DFT (r2SCAN) run on Mg3MoN3 (space group Cmcm, #63), calculated at 300 K finished: phonon frequency at 50% of cumulative κ_lat (grain size 100 nm) = 105 1/cm, phonon frequency at 90% of cumulative κ_lat (grain size 100 nm) = 287 1/cm
r2SCAN+rVV10 run on perovskite BaZrS3, calculated at 300 K finished: phonon frequency at 50% of cumulative κ_lat (grain size 100 nm) = 91 1/cm, phonon frequency at 90% of cumulative κ_lat (grain size 100 nm) = 177 1/cm
DFT (r2SCAN) run on Na2PbO2 (space group Pbcn, #60), calculated at 300 K finished: phonon frequency at 50% of cumulative κ_lat (grain size 100 nm) = 34 1/cm, phonon frequency at 90% of cumulative κ_lat (grain size 100 nm) = 302 1/cm
r2SCAN+rVV10 run on CuGaI4 (space group I-4, #82), calculated at 300 K finished: phonon frequency at 50% of cumulative κ_lat (grain size 100 nm) = 28 1/cm, phonon frequency at 90% of cumulative κ_lat (grain size 100 nm) = 57 1/cm
r2SCAN+rVV10 run on antiperovskite Sr3BiN, calculated at 300 K finished: phonon frequency at 50% of cumulative κ_lat (grain size 100 nm) = 75 1/cm, phonon frequency at 90% of cumulative κ_lat (grain size 100 nm) = 293 1/cm
r2SCAN+rVV10 run on Ba2Cd2Sb3 (space group C2/m, #12), calculated at 300 K finished: phonon frequency at 50% of cumulative κ_lat (grain size 100 nm) = 34 1/cm, phonon frequency at 90% of cumulative κ_lat (grain size 100 nm) = 80 1/cm
DFT (r2SCAN) run on hcp Al (space group P63/mmc, #194), calculated at 300 K finished: phonon frequency at 50% of cumulative κ_lat (grain size 100 nm) = 184 1/cm, phonon frequency at 90% of cumulative κ_lat (grain size 100 nm) = 256 1/cm
r2SCAN+U run on ZnMo2O4 (space group Fd-3m, #227), calculated at 300 K finished: phonon frequency at 50% of cumulative κ_lat (grain size 100 nm) = 100 1/cm, phonon frequency at 90% of cumulative κ_lat (grain size 100 nm) = 189 1/cm
r2SCAN+rVV10 run on ThOTe (space group P4/nmm), at 300 K finished: phonon frequency at 50% of cumulative κ_lat (grain size 100 nm) = 84 1/cm, phonon frequency at 90% of cumulative κ_lat (grain size 100 nm) = 290 1/cm
DFT (r2SCAN) run on ThTi2O6 (space group C2/c, #15), calculated at 600 K finished: phonon frequency at 50% of cumulative κ_lat (grain size 100 nm) = 65 1/cm, phonon frequency at 90% of cumulative κ_lat (grain size 100 nm) = 336 1/cm
DFT (r2SCAN) run on ZnGaAlO4 (space group Imma, #74), calculated at 600 K finished: phonon frequency at 50% of cumulative κ_lat (grain size 100 nm) = 104 1/cm, phonon frequency at 90% of cumulative κ_lat (grain size 100 nm) = 312 1/cm
DFT (r2SCAN) run on Sr2Cu2TeO6Br2 (space group P21/c, #14), calculated at 600 K finished: phonon frequency at 50% of cumulative κ_lat (grain size 100 nm) = 65 1/cm, phonon frequency at 90% of cumulative κ_lat (grain size 100 nm) = 280 1/cm